At the DFT-HSE06 level, CsBeAsO<sub>4</sub> (Pna2<sub>1</sub>, no. 33) shows a theoretical band gap of 6.16 eV. According to DFT-r2SCAN, a neutral Hf-site vacancy (site 1 of 2) in Hf<sub>3</sub>Zr<sub>2</sub>C<sub>4</sub>N (R-3m, no. 166) (periodic cell with 30 atoms) (remark: doubtful: the cell's symmetry or starting geometry may have kept it from a lower structure) has a mean outward shift of the defect site's first shell of neighbours of 0.135 Å and a largest shift of a host atom of 0.138 Å. At the r2SCAN with spin–orbit coupling level, conduction electrons in Sr<sub>2</sub>CaMoO<sub>6</sub> (Fm-3m, no. 225) shows a Seebeck coefficient at 900 K (doping 1e+18 per cm³) of -769 μV/K, a Seebeck coefficient at 900 K (doping 1e+19 per cm³) of -570 μV/K, a Seebeck coefficient at 900 K (doping 1e+20 per cm³) of -373 μV/K and a Seebeck coefficient at 900 K (doping 1e+21 per cm³) of -182 μV/K. According to DFT-r2SCAN, the 119Sn Mössbauer resonance in CaFeSnF<sub>6</sub> (P4<sub>2</sub>nm, no. 102) has an isomer shift against CaSnO3 or SnO2 (Sn) of 4.25 mm/s, a quadrupole splitting (Sn) of 0.78 mm/s, a field gradient Vzz (Sn) of -8.89 ×10²¹ V/m² and a field gradient's asymmetry (Sn) of 0.59. According to r2SCAN+D3(BJ), a sheet of HfZrS2Se2 (C2/m) (5 layers) has a cleavage energy of 0.35 J/m². At the DFT-r2SCAN level, Y<sub>2</sub>NiAuAl<sub>6</sub> (P4mm, no. 99) shows a width of hyperbolic range of 0.00 eV and a mean interband ε2 from 800 to 2500 nm of 32. At the r2SCAN+rVV10 level, TaHPo<sub>2</sub> (R3m, no. 160) shows a theoretical band gap of 1.09 eV. According to PBEsol+DMFT at 600 K with a fixed double counting, CoSn (R-3m, no. 166) (double counting: fixed, bands: pbesol, kelvin: 600) has a magnetic ions' share of the states at the poorer edge of the gap by DMFT, taken as 0 if there is no gap or a wide band sets it of 0.00 %. At the DFT-HSE06 level, an O-site vacancy in wurtzite BeO (P6<sub>3</sub>mc, no. 186) shows a net spin moment (charge +2) of 0 μB, a net spin moment (charge +1) of 1 μB, a net spin moment (charge 0) of 0 μB and a net spin moment (charge -2) of 0 μB. At the r2SCAN+rVV10 level, Sc4As3 (I4/mmm) (remark: the magnetic order is undecided) shows a magnetic moment of 0.11 μB per atom. According to DFT-r2SCAN, Ga<sub>5</sub>NAs<sub>4</sub> (I-4, no. 82) has a formation energy of -0.40 eV per atom. At the DFT-r2SCAN level, CsGa(SeO<sub>3</sub>)<sub>2</sub> (C2/m, no. 12) shows a highest phonon frequency of 855 cm-1.